When Ag2Cu2TiS4 (space group I-42m, tetragonal) is calculated with r²SCAN, the largest component of the Pockels tensor is 2.30 pm/V, the largest EO figure of merit n³r is 46.9 pm/V and the maximum n³r/ε with ε along the applied field is 5.85 pm/V.